Simulation summary

Within DFT-r2SCAN, Hf3IrPd2Al3 (P-62m) is found to have an unscreened plasma frequency of 3.72 eV, a root mean square (RMS) electron velocity on the Fermi surface of 4.27 ×10⁵ m/s, a bulk resistivity × electron mean free path of 15.9 ×10⁻¹⁶ Ω m², a lowest free-carrier plasma energy of 2.25 eV, a plasma frequency along the direction where it is highest of 5.60 eV and a resistivity × MFP along the best axis of 7.13 ×10⁻¹⁶ Ω m².
Within PET-OMat-S (machine-learned potential), GaAl2AsBi2 (P3m1, #156) is found to have a C44 of 20.55 GPa, a Voigt-Reuss-Hill Poisson ratio ν_VRH of 0.265, a polycrystalline longitudinal sound velocity of 3.612 km s⁻¹, a polycrystalline transverse sound velocity of 2.042 km s⁻¹ and an elastic-constant Debye temperature TD of 217.2 K.
The 99Ru Mössbauer spectrum of RuNiCeGe2 (P4/nmm, #129) was studied in DFT-r2SCAN, where its δ(Ru) relative to metallic Ru equals -0.37 mm/s, its nuclear quadrupole coupling constant of ruthenium equals 0.64 mm/s, its zz component of the Ru electric-field-gradient tensor in its principal axis system equals 8.31 ×10²¹ V/m² and its electric field gradient asymmetry η at the ruthenium nucleus equals 0.00.
Within DFT-r2SCAN, Sc4BaS6 (Cmcm, #63) is found to have a reflectance at 450 nm of 24 %, a reflectance at 550 nm of 14 %, a reflectance at 633 nm of 13 % and a reflectance at 650 nm of 12 %.
BiFrTe2 (R-3m, #166) was studied in r²SCAN+rVV10, where its normalized first moment of the occupied Te 5p projected density of states about the VBM equals -1.24 eV.
Within DFT-r2SCAN, AgPrAs2 (Pnma, #62) is found to have a C11 of 115 GPa, a C12 of 52.9 GPa, a C13 of 49.6 GPa, a C22 of 151 GPa, a C23 of 56.3 GPa and a C33 of 139 GPa.
Within HSE12s, the (11-20) surface of NiPtFe2 (R-3m, #166) (7.8 Å slab) (remark: doubtful: it includes the strain energy of another functional's geometry) is found to have a surface formation energy of 1.32 J m⁻².
Fe4NiPd3 (C2/m) was studied in DFT-r2SCAN, where its unscreened plasma frequency equals 5.83 eV, its root mean square (RMS) electron velocity on the Fermi surface equals 5.10 ×10⁵ m/s, its bulk resistivity × electron mean free path equals 10.1 ×10⁻¹⁶ Ω m², its lowest free-carrier plasma energy equals 5.14 eV, its plasma frequency along the direction where it is highest equals 6.56 eV and its resistivity × MFP along the best axis equals 7.18 ×10⁻¹⁶ Ω m².
PuPbTlBr6 (P-31c, #163) was studied in r²SCAN+rVV10, where its DOS effective mass md* of the conduction band equals 25 m_0, its conduction band effective density of states Nc at 300 K equals 3.2e+21 cm⁻³, its energy separation to the next conduction band of the same spin equals 0.00 eV, its valence-band density-of-states effective mass equals 23 m_0, its effective valence band density of states (300 K) equals 2.8e+21 cm⁻³ and its energy separation to the next valence band of the same spin equals 0.00 eV.
Within DFT-r2SCAN, Sc2CoIn (Fm-3m) is found to have a density ρ of 5.63 g cm⁻³, an energy above the convex hull of competing phases of 85 meV atom⁻¹, an atomization energy per atom of 4.18 eV atom⁻¹ and a Fermi-level density of states of 0.36 per eV per atom.
Within r²SCAN+U, Gd3Fe4CmO12 (Pm, #6) is found to have an effective hole mass parallel to b of 4.3 m_0, a hole mass 8° off [101] of 7.0 m_0 and a hole mass 5° off [10−1] of 10 m_0.
Within DFT-r2SCAN, La3AuSi3 (C2/m) is found to have a ΔEf of -0.88 eV atom⁻¹.